Calculated properties

We ran r2SCAN on cubic intermetallic MgPdPtGa (F-43m, #216) and found that its intensity reflection coefficient at 450 nm is 32 %, its intensity reflection coefficient at 550 nm is 55 %, its intensity reflection coefficient at 633 nm is 70 % and its intensity reflection coefficient at 650 nm is 72 %.